Computed values

With PBE, we obtain for Ti2Ba2Se3Te3 (space group P-6m2) a cell volume of 296.8 Å³ and a number of formula units Z of 1.

Calculations on NiV2O6 (space group C2/m) with HSE06 yield a unit-cell volume (18 atoms) of 229.6 Å³ and a volume per atom of 12.75 Å³.

With PBEsol, we obtain for PbSnCu8Pt6 (space group P-1) a unit-cell volume of 225.6 Å³, a number of formula units Z of 1 and a volume per atom of 14.10 Å³.

With PBEsol, we obtain for L12 Co3Ti a unit-cell volume of 44.71 Å³ and a number of formula units Z of 1.

Calculations on CoRu2PtSi4 (space group Pm) with LDA yield a unit cell volume (Z = 1) of 104.0 Å³.

With r2SCAN, we obtain for ThOSe (space group P4/nmm) a unit cell volume (6 atoms) of 115.4 Å³.

With PET-OMat-S (machine-learned potential), we obtain for YbB6 (space group Pm-3m) a volume of the conventional unit cell (7 atoms) of 67.73 Å³.

With HSE06, we obtain for Zn2BaSi (space group R3m) a unit cell volume (hexagonal axes) of 295.5 Å³ and a number of atoms in the cell of 12.

Calculations on Cu2Ge3O8 (space group C2/m) with r²SCAN+U yield a unit cell volume of 267.8 Å³, a number of atoms in the cell of 26 and a volume per atom of 10.30 Å³.

With MACE-MPA-0 (machine-learned potential), we obtain for AlGaCu2O4 (space group C2/m) a unit cell volume of 174.3 Å³ and a number of formula units Z of 2.

With r2SCAN, we obtain for AlSc9 (space group P-6m2) a unit cell volume of 241.8 Å³ and a number of formula units Z of 1.

With PET-OMat-S (machine-learned potential), we obtain for Zn6S3Se2Te (space group R3m) a unit cell volume (hexagonal axes) of 821.3 Å³ and a number of formula units Z of 3.

With rSCAN, we obtain for cubic Laves phase Mg2La a cell volume (Z = 8) of 676.9 Å³.

With r²SCAN+rVV10, we obtain for Ni2TeS2 (space group P-3) a conventional cell volume of 1084 Å³, a number of atoms in the cell of 60 and a volume per atom of 18.06 Å³.

Calculations on Hf4Ni4Si7 (space group I4/mmm) with r2SCAN yield a conventional cell volume (60 atoms) of 832.2 Å³.

Calculations on MoUO6 (space group P-1) with r²SCAN+rVV10 yield a unit cell volume (Z = 4) of 468.2 Å³.

Calculations on In5Ge (space group Cmmm) with MACE-MPA-0 (machine-learned potential) (remark: doubtful: it relaxed to a cell whose proportions differ from the given one's by over 8%) yield a conventional cell volume (12 atoms) of 310.3 Å³ and a volume per atom of 25.86 Å³.

Calculations on Zr2HI6 (space group Amm2) with optB86b-vdW yield a unit-cell volume (18 atoms) of 616.1 Å³ and a volume per atom of 34.23 Å³.

Calculations on In4GaP2As3 (space group I-4m2) with PET-MAD-S 1.6 (machine-learned potential) yield a unit cell volume of 521.9 Å³ and a number of atoms in the cell of 20.

With PBEsol, we obtain for Co2P (space group Fm-3m) a cell volume V (12 atoms) of 132.3 Å³ and a volume per atom of 11.02 Å³.

With AM05, we obtain for InAuLi2 (space group F-43m) a cell volume V of 271.0 Å³, a number of formula units Z of 4 and a volume per atom of 16.94 Å³.

With LDA, we obtain for SnF3 (space group C2/m) a volume of the conventional unit cell (16 atoms) of 196.8 Å³.

With GFN1-xTB (tight binding), we obtain for Cu6Pt (space group R-3) a unit cell volume (hexagonal axes) of 300.2 Å³ and a number of atoms in the cell of 21.

With r2SCAN, we obtain for ScRbPBr (space group R3m) a cell volume V (hexagonal axes) of 338.9 Å³ and a number of atoms in the cell of 12.

Calculations on AuKI2 (space group P63/mmc) with PET-OMAD-S (machine-learned potential) yield a cell volume V of 434.1 Å³ and a number of formula units Z of 2.

Calculations on cubic NiSrO3 with r2SCAN yield a unit cell volume of 54.75 Å³, a number of formula units Z of 1 and a volume per atom of 10.95 Å³.

With r2SCAN, we obtain for AlPd4MgLi4 (space group Cmmm) a unit cell volume of 292.2 Å³ and a number of formula units Z of 2.

With PET-MAD-S 1.6 (machine-learned potential), we obtain for BiCuNa2F6 (space group P4/mmm) a unit-cell volume (Z = 1) of 171.1 Å³.

Calculations on Au3Rb2Sb4 (space group Fmmm) with r2SCAN yield a conventional cell volume of 1190 Å³ and a number of atoms in the cell of 36.

With r2SCAN, we obtain for CuLaSrS3 (space group Pnma) a volume of the unit cell of 537.6 Å³ and a number of formula units Z of 4.

With HISS, we obtain for GaIn5As4Sb2 (space group C222) a volume of the conventional unit cell (24 atoms) of 694.5 Å³.

With r2SCAN, we obtain for CuNi5Sb2 (space group R-3m) a conventional cell volume (hexagonal axes, Z = 3) of 307.1 Å³ and a volume per atom of 12.80 Å³.